DFT results

Task: estimate the DFT (PBE) result for Cd2TeSe [Pmc21] (remark: doubtful: it includes the strain energy of another functional's geometry).
Answer: energy of mixing from CdTe and CdSe in the P63mc structure 8.443 meV/atom